First-principles data

| crystal | space group | method | remark | result |
|---|---|---|---|---|
| SrSn2N2 | R-3m | SevenNet-l3i5+D3(BJ) (machine-learned potential) | doubtful: it relaxed to a cell whose proportions differ from the given one's by over 8% | unit cell volume (hexagonal axes) 265.7 Å³; number of atoms in the cell 15; volume per atom 17.72 Å³ |
| chromium vanadate-III | - | DFT-PBE | - | unit cell volume (Z = 4) 284.8 Å³ |
| tungsten (W) | - | DFT-PBEsol | - | unit cell volume 31.37 Å³; number of atoms in the cell 2 |
| KO2Cl | Cmcm | SevenNet-0 (machine-learned potential) | - | unit cell volume (Z = 4) 310.7 Å³ |
| EuAu3 | P63/mmc | DFT-r2SCAN | - | unit cell volume 178.5 Å³; number of formula units Z 2 |
| scandium aluminum nitride Sc2AlN3 | P-3m1 | AM05 | - | unit cell volume 61.50 Å³; number of atoms in the cell 6; volume per atom 10.25 Å³ |
| IrAsF6 | R-3 | SevenNet-0 (machine-learned potential) | - | unit cell volume (hexagonal axes, 24 atoms) 342.0 Å³ |
| ZrCo2CuB2 | Cmmm | DFT-r2SCAN | - | unit cell volume 126.4 Å³; number of atoms in the cell 12 |
| titanium manganese copper arsenide TiMnCuAs | I41/amd | DFT-PBE | - | unit cell volume 456.6 Å³; number of formula units Z 8 |
| Cd2Mg2S3Se | R3m | DFT-PBEsol | - | unit cell volume (hexagonal axes) 587.8 Å³; number of formula units Z 3; volume per atom 24.49 Å³ |
| PbCdSn2Te2Se2 | Pmmm | N12-SX | - | unit cell volume (8 atoms) 233.3 Å³; volume per atom 29.16 Å³ |
| PoCl2 | Fm-3m | MS1 | - | unit cell volume (Z = 4) 347.4 Å³ |
| Ti3S2Se2Te2 | P3m1 | BEEF-vdW | - | unit cell volume 221.4 Å³; number of atoms in the cell 9 |
| strontium cadmium oxide Sr4CdO5 | I4/m | DFT-r2SCAN | - | unit cell volume (Z = 2) 325.6 Å³ |
| Sr2Pd4As2SbP | P4mm | DFT-PBEsol | - | unit cell volume (10 atoms) 202.2 Å³; volume per atom 20.22 Å³ |
| sodium scandium sulfide NaSc2S3 | C2/m | DFT-r2SCAN | - | unit cell volume (24 atoms) 449.8 Å³ |